Computed values

Task: estimate the r2SCAN+rVV10 result for C28H8F10S4 in P-1, no. 2.
Answer: F 2p orbital occupancy per atom 5.0 and mean energy of the filled fluorine 2p states measured from the valence band edge -7.49 eV